sodium copper phosphide (Na2CuP) (Cmcm, orthorhombic) / r2SCAN+rVV10 / total spin moment: 0.00 μB per formula unit
Na-Ca-Eu compound Na2Ca2Eu (P-3m1, trigonal) / r²SCAN (remark: the magnetic order is undecided) / total spin moment: 8.22 μB per formula unit